Calculated properties

formula & space group & functional & result \\
\hline
cinnabar (HgS) & P3221 & r2SCAN & per-axis u$_{rms}$ of S at T = 0 K 5.5 pm; per-axis u$_{rms}$ of S at T = 300 K 12.4 pm; per-axis u$_{rms}$ of Hg at T = 0 K 4.2 pm; per-axis u$_{rms}$ of Hg at T = 300 K 14.0 pm \\
trigonal SrTaSbO$_6$ & P$\bar{3}$1c & r2SCAN & per-axis u$_{rms}$ of O at T = 0 K 5.6 pm; per-axis u$_{rms}$ of O at T = 300 K 9.4 pm; per-axis u$_{rms}$ of Sr at T = 0 K 4.3 pm; per-axis u$_{rms}$ of Sr at T = 300 K 9.9 pm; per-axis u$_{rms}$ of Sb at T = 0 K 3.1 pm; per-axis u$_{rms}$ of Sb at T = 300 K 7.2 pm \\
pyrochlore Sc$_2$Si$_2$O$_7$ & Fd$\bar{3}$m & r2SCAN & per-axis u$_{rms}$ of O at T = 0 K 4.8 pm; per-axis u$_{rms}$ of O at T = 300 K 5.9 pm; per-axis u$_{rms}$ of Si at T = 0 K 3.7 pm; per-axis u$_{rms}$ of Si at T = 300 K 4.8 pm; per-axis u$_{rms}$ of Sc at T = 0 K 4.7 pm; per-axis u$_{rms}$ of Sc at T = 300 K 9.0 pm \\